DFT results

1. RbMoPO5Cl [P4/nmm], (100) surface, 12.9 Å film: DFT-LDA total magnetic moment per atom 0.1 μB per atom
2. MgTiO3 [Cmcm], on the lattice of MgSiO3: DFT (PBEsol) lowest ω_opt(Γ) (< 0 if imaginary) 44.88 cm⁻¹
3. Sr2BeAs2 [Ibam], (010) surface: r²SCAN+rVV10 surface energy 0.6 J/m²
4. Sr2Zn15Ga2 [R-3m]: r2SCAN meta-GGA Bader volume averaged over Sr sites 18.1 Å^3, Bader volume averaged over Zn sites 16.3 Å^3, Bader volume averaged over Ga sites 18.0 Å^3